DFT results

Q: What does r2SCAN+rVV10 give for the potassium mercury tin bromide KHg₂SnBr₈ in #2?
A: The magnetic moment is 0.00 μB per formula unit.